GGA-PBEsol predicts that Ti3Ir2In3 in P-62m has a unit-cell volume (8 atoms) of 138.4 Å³ and a volume per atom of 17.29 Å³.

GGA-PBEsol predicts that YPo in Fm-3m has a unit cell volume of 244.6 Å³, a number of formula units Z of 4 and a volume per atom of 30.57 Å³.

GGA-PBEsol predicts that LiInTe2 in P-3m1 has a unit cell volume of 104.4 Å³ and a number of atoms in the cell of 4.

PET-MAD-S 1.6 (machine-learned potential) predicts that Ta2TiNb12 in I4/m has a unit cell volume of 545.1 Å³, a number of formula units Z of 2 and a volume per atom of 18.17 Å³.

r²SCAN predicts that CoSi2 in I4/mcm has a cell volume (Z = 4) of 141.9 Å³.

r2SCAN+rVV10 gives TlSbAs2O6 in P-3m1 a cell volume V (10 atoms) of 188.1 Å³.

r²SCAN predicts that Ba4PoO6 in R-3c has a unit cell volume (hexagonal axes, Z = 6) of 1272 Å³.

GFN1-xTB (tight binding) predicts that Al3GaP4 in P-43m has a unit-cell volume of 173.3 Å³ and a number of formula units Z of 1.

r²SCAN predicts that Cs3LiF4 in C2/m has a cell volume of 710.7 Å³ and a number of formula units Z of 4.

r²SCAN gives Sc4NbC4Br in R-3m a cell volume V (hexagonal axes, Z = 3) of 419.7 Å³.

GGA-PBEsol predicts that LiAgCu4Ga2S8 in Amm2 has a unit cell volume of 591.3 Å³ and a number of formula units Z of 2.

r²SCAN gives TiMnIr6 in P-6m2 a volume of the conventional unit cell of 113.0 Å³, a number of atoms in the cell of 8 and a volume per atom of 14.12 Å³.